{"compound": "HgCd3Nb4O14", "space_group": "C2", "method": "HSE06", "calculated Eg^dir [eV]": 3.78}
{"compound": "AgGaO(SeO4)", "space_group": "C2/c", "method": "HSE06", "calculated Eg^dir [eV]": 2.68, "calculated Eg (with SOC) [eV]": 2.47}
{"compound": "Zn4Ta2O9", "space_group": "P-3c1", "method": "HSE06", "calculated Eg^dir [eV]": 4.87, "calculated Eg (with SOC) [eV]": 4.77}
{"compound": "Li2CuHgCl6", "space_group": "P1", "method": "HSE06", "calculated Eg^dir [eV]": 2.79, "calculated Eg (with SOC) [eV]": 2.72}
{"compound": "CuSc3O5", "space_group": "P2_1/m", "method": "r2SCAN", "calculated Eg^dir [eV]": 2.54}
{"compound": "Na3MnCr2S6", "space_group": "C2/m", "method": "HSE06", "calculated Eg^dir [eV]": 0.93}
{"compound": "Ni2Co3O8", "space_group": "P-1", "method": "HSE06", "calculated Eg^dir [eV]": 0.42}
{"compound": "BaYAgTe3", "space_group": "C2/m", "method": "r2SCAN+rVV10", "calculated Eg^dir [eV]": 0.92, "calculated Eg (with SOC) [eV]": 0.67}